DFT results

W$_2$HI$_2$Br$_3$ (Ama2); r2SCAN+U+rVV10; unit cell volume: 1032 Å³; number of atoms in the cell: 32
V$_6$Pd$_3$Ni$_2$Ag (C2/m); HSE06; unit cell volume: 317.0 Å³; number of atoms in the cell: 24
Ru$_2$N (I4$_1$/amd); LDA; cell volume V: 130.3 Å³; number of atoms in the cell: 12
Ba2CuZn (R3m); HSE06+D3(BJ); unit cell volume (hexagonal axes, Z = 3): 424.3 Å³; volume per atom: 35.36 Å³
MgCdZn$_2$Te$_4$ (P3m1); r2SCAN; unit cell volume: 251.7 Å³; number of formula units Z: 1
PbAlAsSe (P4/mmm); PBEsol; unit-cell volume: 93.12 Å³; number of formula units Z: 1
MnFeHfN$_3$ (Cm); r2SCAN; unit cell volume: 141.6 Å³; number of formula units Z: 2; volume per atom: 11.80 Å³
HfRhSi$_2$ (Pmn2$_1$); r2SCAN; unit cell volume (Z = 2): 119.5 Å³
Ba$_2$InSbSe$_5$ (Cmc2$_1$); revPBE; volume of the conventional unit cell (Z = 4): 1157 Å³
K$_2$Sb$_2$SSe$_3$ (P1); PET-OMat-S (machine-learned potential); volume of the unit cell (8 atoms): 273.5 Å³
Ti$_2$Ru$_2$Si (P$\bar{3}$m1); r2SCAN; cell volume V: 832.8 Å³; number of formula units Z: 12
RuN$_4$ (P$\bar{1}$); r2SCAN; volume of the unit cell: 42.17 Å³; number of atoms in the cell: 5